## Au$_{5}$RhMg$_{2}$ (Pbam)
r2SCAN results
calculated VBM–CBM gap: 0.00 eV

## PdNi$_{3}$ZrHf$_{2}$As$_{4}$ (Pm)
r2SCAN results
volume: 16.4 Å^3/atom

## SnGe$_{6}$Si (I$\bar{4}$2m)
r2SCAN results
K$_{0}$: 69 GPa

## Mg2OS (Pmmn), at 600 K
r2SCAN results
50% thermal conductivity accumulation frequency at 100 nm grain size: 167 cm⁻¹
90% thermal conductivity accumulation frequency at 100 nm grain size: 446 cm⁻¹

## Sc6Co2Ge (Immm)
r2SCAN results
density of states at the Fermi level: 0.47 per eV per atom

## RbBa2TaO5 (Immm)
r2SCAN results
volume: 17.8 Å^3/atom

## Ag$_{4}$SiO$_{4}$ (P4$_{2}$/n), hole transport
r2SCAN + SOC results
remark: The undoped crystal's own electrons and holes change the coefficient by 10 μV/K or more up to 10¹⁸ per cm³ at 900 K, and the second set's often at heavier doping and lower temperature too. Those values hang on the gap, and on giving electrons and holes the same relaxation time. r2SCAN usually makes a gap too narrow. HSE06 gives these bands a gap of 1.84 eV
thermopower at 900 K for a doping level of 1e+18 cm⁻³: 321 uV/K
thermopower at 900 K for a doping level of 1e+19 cm⁻³: 526 uV/K
thermopower at 900 K for a doping level of 1e+20 cm⁻³: 337 uV/K
thermopower at 900 K for a doping level of 1e+21 cm⁻³: 152 uV/K

## In$_{3}$Zr (I4/mmm)
r2SCAN results
unscreened Drude plasma frequency ħω_p: 4.09 eV
unscreened plasma energy (minimum over polarisation directions): 2.93 eV
energy of the lowest plasmon mode: 12.95 eV
solar absorptance at zero transmittance: 41 %
visible transmittance T$_{vis}$ at a film thickness of 10 nm: 12 %
width of the hyperbolic frequency range: 0.00 eV